[diffusion Monte Carlo on cohesion (with LDA's fixed nodes)] CaAl2Si2-type BaMg2As2: DMC atomization energy per atom = 3.25 eV/atom